Simulation summary

TiGeSi in C2/c by DFT-r2SCAN -> average linear thermal expansion coefficient at 100 K 5.7 ppm/K, average linear thermal expansion coefficient at 200 K 9.9 ppm/K, average linear thermal expansion coefficient at 300 K 11.2 ppm/K, average linear thermal expansion coefficient at 400 K 11.7 ppm/K, average linear thermal expansion coefficient at 500 K 12.0 ppm/K, average linear thermal expansion coefficient at 700 K 12.2 ppm/K
Sr₂Ca₂Bi₂S in I4/mmm by r2SCAN with spin–orbit coupling (remark: The undoped crystal's own electrons and holes change the coefficient by 10 μV/K or more up to 10¹⁸ per cm³ at 900 K, and the second set's often at heavier doping and lower temperature too. Those values hang on the gap, and on giving electrons and holes the same relaxation time. r2SCAN usually makes a gap too narrow) -> intrinsic carrier concentration n_i at T = 300 K 1.4e+13 cm^-3, intrinsic carrier concentration n_i at T = 600 K 3e+16 cm^-3, intrinsic carrier concentration n_i at T = 900 K 5.9e+17 cm^-3
ThTl in Pbcm by DFT-r2SCAN -> formation energy -0.3 eV atom⁻¹
La3SbN in P4/mbm by r2SCAN+rVV10 -> unscreened plasma frequency 3.99 eV, rms Fermi velocity ⟨v_F²⟩^(1/2) 4.83 ×10⁵ m/s, bulk resistivity × electron mean free path 15.7 ×10⁻¹⁶ Ω m², plasma frequency along the direction where it is lowest 3.60 eV, largest principal plasma frequency 4.68 eV, ρ_0λ along the best axis 11.6 ×10⁻¹⁶ Ω m²
NbWB₃ in Cmcm by DFT-r2SCAN -> niobium electric field gradient (V_zz) 3.85 ×10²¹ V/m², (V_xx − V_yy)/V_zz at the Nb site 0.25, absolute value of eQV_zz/h at the niobium nucleus 29.8 MHz, highest Nb NQR frequency 4.94 MHz, tungsten electric field gradient (V_zz) 9.74 ×10²¹ V/m², (V_xx − V_yy)/V_zz at the W site 1
Y2AgAl3 in Cm by DFT-r2SCAN -> formation energy -0.5 eV atom⁻¹
CrI₃(0001)/SrMg₂Sb₂(0001) by r2SCAN+rVV10 -> work of separation per unit area 0.357 J/m2, shortest interfacial contact distance 2.91 Å, potential step due to the interface dipole 1.03 eV
Ca₂TiO₄ in Fddd, conduction electrons by HSE06 with spin–orbit coupling -> Seebeck coefficient (1e+18 cm⁻³ doping, 900 K) -574 μV/K, Seebeck coefficient (1e+19 cm⁻³ doping, 900 K) -377 μV/K, Seebeck coefficient (1e+20 cm⁻³ doping, 900 K) -190 μV/K, Seebeck coefficient (1e+21 cm⁻³ doping, 900 K) -59 μV/K